Formula & Space group & lab value & Theory & Result \\
\hline
Ga₂CuTi & P4/mmm & - & DFT-r2SCAN & shear modulus 75.2 GPa; Young's modulus 189 GPa; Poisson ratio 0.26; density 7.31 g/cm³; hydrostatic bulk modulus 131 GPa; universal anisotropy index 0.13 \\
Nb₃Hf₂S₂ & I4/mmm & - & DFT-r2SCAN & shear modulus 50 GPa; Young's modulus 127 GPa \\
B19′ CuZr martensite & - & CuZr (amorphous): shear modulus 31.3 GPa, Young's modulus 85 GPa (melt-spun metallic glass ribbon), Poisson's ratio 0.39 (ultrasonic velocity), bulk modulus 121.5 GPa (ultrasonic velocity); CuZr (amorphous, metallic glass): density 7.33 g/cm³ & DFT-r2SCAN & shear modulus 37.6 GPa; Young's modulus 103 GPa; Poisson ratio 0.36; density 7.37 g/cm³; hydrostatic bulk modulus 124 GPa; universal anisotropy index 2.7 \\
ScYN₂ & R3̄m & - & DFT-r2SCAN & shear modulus 140 GPa; Young's modulus 336 GPa; Poisson ratio 0.20; density 5.17 g/cm³; hydrostatic bulk modulus 187 GPa; universal anisotropy index 0.03 \\